Calculated properties

Task: estimate the DD-RSH-CAM result for Nb on Ti's site in rhombohedral BaTiO3 in R3m (remark: further charges may be stable).
Answer: (+/0) defect level above the top of the valence band 3.53 eV

Task: estimate the r2SCAN result for Ga3Pt4MgSr2 in No. 115.
Answer: mean atoms-in-molecules (AIM) charge on Sr 1.42 e, mean atoms-in-molecules (AIM) charge on Mg 1.56 e, mean atoms-in-molecules (AIM) charge on Pt -1.37 e and mean atoms-in-molecules (AIM) charge on Ga 0.37 e

Task: estimate the PBEsol+U result for VCa6O8 in No. 139 (remark: has imaginary modes; without LO-TO splitting).
Answer: highest Γ-point phonon frequency 566 cm⁻¹

Q: What does r²SCAN+rVV10 give for FeRuS2 in P-4m2?
A: The Vzz(S) is 3.03 ×10²¹ V/m², the S-site field-gradient asymmetry parameter is 0.54, the magnitude of the S quadrupole coupling constant is 5.08 MHz and the S NQR frequency ν_NQR (highest line) is 2.66 MHz.

Task: estimate the r2SCAN result for Sc9MgZr2 in P4/mmm.
Answer: Sc 3d partial density of states at the Fermi level per eV per Sc atom 0.97 and Zr 4d partial density of states at the Fermi level per eV per Zr atom 1.20

Q: What does r2SCAN give for a B2 AlIr(221) slab in No. 221?
A: The surface energy γ is 2.42 J/m^2.

Q: What does SCAN give for Nb6As5P in No. 189?
A: The formation energy per atom is -0.79 eV/atom.

Q: What does HSE06 give for CaCu3Ni4O12 in Im-3?
A: The magnitude of the largest Ni magnetic moment within atomic spheres is 1.01 Bohr magnetons and the magnitude of the largest O magnetic moment within atomic spheres is 0.11 Bohr magnetons.

Task: estimate the HISS result for AuKO in No. 139.
Answer: lowest Γ-point phonon frequency excluding acoustic modes (imaginary reported as negative) 41.75 cm⁻¹

Q: What does r2SCAN give for SnNi2Sc2 in No. 127?
A: The average phonon frequency of the Sc atoms is 191 cm⁻¹, the average phonon frequency of the Ni atoms is 142 cm⁻¹ and the average phonon frequency of the Sn atoms is 116 cm⁻¹.

Q: What does r2SCAN give for a columbite magnesium metaniobate(010) slab (terminated by 6 O over Mg)?
A: The surface energy γ is 1.06 J/m^2.

Q: What does r2SCAN give for SnAu2Y2 in No. 136?
A: The modulus of rigidity (G) is 36.4 GPa, the Young modulus is 95.7 GPa, the Poisson's ratio is 0.31, the theoretical density is 9.82 g/cc, the hydrostatic bulk modulus is 85.0 GPa and the AU is 0.41.

Measurements on W on SiC find a Schottky barrier for holes of 1.89 eV (p-type, CVD W). Measurements on W on SiC (4H) find a Schottky barrier for electrons of 1.17 eV (film, (0001) face, n-type, as deposited, I-V).
Q: What does r²SCAN with HSE06 band edges give for W on top of 3C-SiC(001) (remark: this method failed its lab check)?
A: The n-type Schottky barrier is 0.87 eV and the p-type Schottky barrier is 1.35 eV.

Q: What does r2SCAN give for RhCd6O8 in No. 225?
A: The shortest Rh–O bond length is 2.02 Å and the shortest Cd–O bond length is 2.33 Å.

Q: What does r2SCAN give for GaTaZrC in No. 187?
A: The Vzz(Zr) is 3.14 ×10²¹ V/m², the Zr-site field-gradient asymmetry parameter is 0.00, the magnitude of the Zr quadrupole coupling constant is 13.4 MHz, the Zr NQR frequency ν_NQR (highest line) is 4.01 MHz, the Vzz(Ta) is 3.75 ×10²¹ V/m² and the Ta-site field-gradient asymmetry parameter is 0.00.

Task: estimate the r2SCAN result for CaSr2O3 in No. 164.
Answer: mean on-site interatomic force constant (IFC) for Sr 135 N/m, mean on-site interatomic force constant (IFC) for Ca 120 N/m and mean on-site interatomic force constant (IFC) for O 99 N/m

Q: What does r2SCAN give for PtNi3Zr4 in No. 25?
A: The Fermi-level density of states g(EF) in the presence of SOC is 0.48 per eV per atom and the cohesive energy including spin-orbit coupling is 5.78 eV/atom.

Q: What does r2SCAN give for MoTa2 in No. 123?
A: The Drude plasma frequency is 6.72 eV, the √⟨v_F²⟩ is 5.92 ×10⁵ m/s, the ρ0 × λ is 7.03 ×10⁻¹⁶ Ω m², the minimum unscreened plasma frequency is 4.81 eV, the largest intraband plasma frequency is 7.50 eV and the resistivity × MFP along the best axis is 5.60 ×10⁻¹⁶ Ω m².

Q: What does r2SCAN give for Ag3YSe3 in No. 148?
A: The 4d orbital population per Ag atom (occupied states) is 9.8, the band center ε_4d − E_VBM of occupied Ag states is -3.64 eV, the 4d orbital population per Y atom (occupied states) is 1.8, the 4p orbital population per Se atom (occupied states) is 4.8 and the band center ε_4p − E_VBM of occupied Se states is -2.64 eV.

Experimentally, PtBiTe (pyrite type) has a band gap of 0 eV (a metal, no gap).
Task: estimate the r²SCAN+rVV10 result for maslovite (PtBiTe).
Answer: calculated Eg^SOC 0.00 eV

Q: What does r2SCAN give for Y5Ge3 in No. 193?
A: The rms vibrational amplitude of yttrium in the c direction at 298 K is 0.092 Å, the 298 K rms displacement ⟨u_⊥c²⟩^(1/2) of yttrium atoms is 0.084 Å, the rms vibrational amplitude of germanium in the c direction at 298 K is 0.105 Å and the 298 K rms displacement ⟨u_⊥c²⟩^(1/2) of germanium atoms is 0.075 Å.

Task: estimate the HSE06 result for the H interstitial (H_{i}) in Sn2InBi3Se8 in No. 12.
Answer: (+/0) defect level above the top of the valence band 0.65 eV and (+/0) defect level below the bottom of the conduction band 0.00 eV

Q: What does HSE06 give for NaBZrO4 in No. 82?
A: The theoretical density is 3.247 g/cc, the mean nearest-neighbour (NN) spacing is 1.673 Å, the cell parameter a is 5.076 Å, the cell length c is 7.504 Å and the ⟨d⟩ from the Zr site to its 4 NNs is 1.956 Å.

Q: What does r2SCAN give for Sr2MgAg4Zn3 in P-4m2?
A: The imaginary dielectric function ε2 (interband only) at 3 eV is 2.7 and the imaginary dielectric function ε2 (interband only) at 5 eV is 2.9.

Task: estimate the r²SCAN+rVV10 result for NpFrSe2 in No. 194.
Answer: hole effective mass mh* in the (001) plane 1.1 m_0

Q: What does r2SCAN give for AgCu7 in No. 12?
A: The imaginary dielectric function ε2 (interband only) at 0.5 eV is 13, the imaginary dielectric function ε2 (interband only) at 0.75 eV is 3.8, the imaginary dielectric function ε2 (interband only) at 1 eV is 1.5, the imaginary dielectric function ε2 (interband only) at 1.25 eV is 0.78, the imaginary dielectric function ε2 (interband only) at 1.5 eV is 0.52 and the imaginary dielectric function ε2 (interband only) at 2 eV is 6.9.

Q: What does r2SCAN give for CuNi3Sc2 in No. 194?
A: The K0 is 145 GPa.

Task: estimate the r²SCAN+rVV10 result for C11H11NO4S in No. 2.
Answer: E_above_hull 251 meV per atom, E_coh 4.90 eV/atom and theoretical density 1.59 g/cc

Q: What does r2SCAN give for LaSc5In4 in P4/mmm?
A: The 5s orbital population per In atom (occupied states) is 1.2, the band center ε_5s − EF of occupied In states is -5.95 eV, the 5p orbital population per In atom (occupied states) is 2.5 and the band center ε_5p − EF of occupied In states is -2.53 eV.

Q: What does r2SCAN give for MgAg2Ga in P4/mmm?
A: The average Bader volume of Mg is 6.0 Å^3, the average Bader volume of Ag is 21.9 Å^3 and the average Bader volume of Ga is 19.2 Å^3.

Task: estimate the r2SCAN result for PdFeYAs2 in No. 156.
Answer: formation energy per atom -0.77 eV/atom

Q: What does r²SCAN+rVV10 give for ZnPbO2 in No. 31?
A: The Vzz(Pb) is -30.0 ×10²¹ V/m², the Pb-site field-gradient asymmetry parameter is 0.87, the Vzz(Zn) is 4.31 ×10²¹ V/m², the Zn-site field-gradient asymmetry parameter is 0.81, the magnitude of the Zn quadrupole coupling constant is 12.7 MHz and the Zn NQR frequency ν_NQR (highest line) is 3.47 MHz.